Simulation summary

LiGe3SbTe5 (P1) by hybrid DFT (HSE06) -> unit cell volume (10 atoms) 281.9 Å³
Pb2Sb2O4BrCl (Amm2) by BEEF-vdW -> unit cell volume (20 atoms) 413.2 Å³, volume per atom 20.66 Å³
UB2N4 (C222) by DFT (r2SCAN) -> unit cell volume 123.3 Å³, number of formula units Z 2, volume per atom 8.810 Å³
Mo2S2SeTe (P3m1) by DFT (LDA) -> unit cell volume 114.9 Å³, number of atoms in the cell 6